DFT results

Formula & Space group & Method & Remark & Magnetic moment [μB per atom] & experiment \\
\hline
Cs2ZnSiO4 & Fmm2 & r2SCANh & - & 0.0 & - \\
ScOF (scandium oxyfluoride) & #11 & r²SCAN & - & 0.0 & - \\
Cs3NiO6 & #2 & r²SCAN & - & 0.3 & - \\
promethium lutetium oxide (Pm4Lu2O9) & #12 & r²SCAN & 4f moments left out & 0.0 & - \\
cobalt iron tantalum oxide (Co2FeTaO6) & #146 & r2SCAN+U & - & 0.0 & - \\
ordered CsSr0.5Ca0.5Bi & #115 & PBE & - & 0.0 & - \\
hafnium zirconium tin antimonide (Hf2Zr3SnSb3) & #63 & r²SCAN & - & 0.0 & - \\
TiCrAl6 & P4/mmm & r²SCAN & - & 0.3 & - \\
lithium magnesium aluminum arsenide (LiMgAlAs2) & #156 & PBE & - & 0.0 & - \\
potassium copper selenide (KCu3Se3) & #223 & PBEsol & - & 0.0 & - \\
BaCd2 & Imma & r²SCAN & - & 0.0 & - \\
sodium copper niobium sulfide (NaCuNb2S4) & #187 & r²SCAN & - & 0.0 & - \\
cesium gold nitride (Cs3Au2N3) & #12 & r²SCAN & - & 0.0 & - \\
TbCr2Si2 & I4/mmm & PBE & 4f moments left out & 0.0 & - \\
calcium magnesium phosphide (Ca2MgP2) & #36 & r²SCAN & - & 0.0 & - \\
K2PdBr4 (potassium tetrabromopalladate(II)) & #123 & r²SCAN & - & 0.0 & - \\
lutetium nickel silicide (Lu2Ni12Si5) & #166 & r²SCAN & - & 0.0 & - \\
SbCl3 (antimony trichloride) & #217 & r²SCAN & - & 0.0 & - \\
Ta4NbC3Sb & P-3m1 & r2SCAN+rVV10 & - & 0.0 & - \\
cubic iron germanide & - & r²SCAN & - & 0.0 & saturation moment per atom = 0.5 μB (B20, bulk, field-saturated helimagnet) \\
potassium lithium thallium fluoride (K2LiTlF6) & #225 & r²SCAN & - & 0.0 & - \\
potassium copper tantalum selenide (K2CuTaSe4) & #70 & r2SCANh & - & 0.0 & - \\
BiBr (bismuth monobromide) & #63 & r²SCAN & - & 0.0 & - \\
MoRuBe2 intermetallic & #225 & PBE & - & 0.0 & - \\
Ag2GeO3 & P212121 & r²SCAN & - & 0.0 & - \\
ScNi2Al5 intermetallic & #139 & r²SCAN & - & 0.0 & - \\
V3B4C & #166 & PBE & - & 0.0 & - \\
scandium aluminate perovskite & - & r²SCAN & - & 0.0 & - \\
YCr4Al8 intermetallic & #139 & r²SCAN & - & 0.0 & - \\
Lu2Te4O11 & #15 & r²SCAN & - & 0.0 & - \\
ZrTi8 intermetallic & #191 & r²SCAN & - & 0.0 & - \\
yttrium beryllium silicide (YBe2Si2) & #164 & r²SCAN & - & 0.0 & - \\